DFT results

Q: What does r²SCAN give for Ca2ScTaO6 [P4/mmm]?
A: The unit-cell volume (10 atoms) is 129.5 Å³.

Task: estimate the r²SCAN result for cinnabar HgTe.
Answer: unit-cell volume 197.9 Å³ and number of atoms in the cell 6

Q: What does PET-OMAD-S (machine-learned potential) give for Ti8Nb [I4/mmm] (remark: doubtful: it relaxed to a cell whose proportions differ from the given one's by over 8%)?
A: The unit-cell volume (18 atoms) is 300.9 Å³.

Q: What does r2SCAN+D3(BJ) give for palladium oxide (PdO2) [P63mc, no. 186]?
A: The unit-cell volume (6 atoms) is 68.04 Å³.

Task: estimate the r2SCAN+D4 result for half-Heusler HfRhSb [F-43m].
Answer: unit-cell volume 244.2 Å³, number of atoms in the cell 12 and volume per atom 20.35 Å³

Task: estimate the r²SCAN result for barium gallium oxide (Ba6Ga3O) [P21, no. 4].
Answer: unit-cell volume 781.8 Å³ and number of atoms in the cell 20

Task: estimate the rigid-ion Morse (force field) result for Sn3SiO8 [Immm].
Answer: unit-cell volume 265.4 Å³, number of atoms in the cell 24 and volume per atom 11.06 Å³

Task: estimate the MACE-MPA-0 (machine-learned potential) result for the Eu-Cd-Sn compound EuCdSn [P63mc, no. 186].
Answer: unit-cell volume (6 atoms) 168.4 Å³ and volume per atom 28.06 Å³